First-principles data

HSE06 predicts that tetragonal CrCuS4Zr [#91] has a theoretical minimum vertical gap between the valence and conduction bands of 1.11 eV.

r2SCAN predicts that monoclinic CrPd2Te4 [#12] (spins up-up-down-down) (remark: doubtful) has a total energy with respect to the solution started from parallel spins of -7.173 meV per Cr atom.